Simulation summary

NaLi2NpS4 [I-4m2, tetragonal] by DFT-HSE06 -> theoretical electronic band gap 1.57 eV